## BaAgP in P-6m2
r2SCAN+rVV10 results
ΔE<sub>f</sub>: -0.87 eV/atom

## SnZnNi<sub>6</sub> in P-6m2, hexagonal, neutral antisite zinc on the nickel sublattice (site 2 of 2), 24 atoms per supercell, pure elements as reference
PET-OMat-S (machine-learned potential) results
formation energy: -0.14 eV

## IrCa<sub>2</sub>Si in Amm2, orthorhombic
r2SCAN meta-GGA results
electric field gradient (EFG) V<sub>zz</sub> at silicon nuclei: 3.29 ×10²¹ V/m²
asymmetry parameter of the electric field gradient at Si: 0.82

## NiCu<sub>3</sub>Fr<sub>2</sub>F<sub>10</sub> in P-1, triclinic
r2SCAN+U results
convex hull distance ΔE<sub>hull</sub>: 0.0 meV/atom
density: 5.79 g cm⁻³
spin-orbit-corrected formation energy per atom: -2.240 eV/atom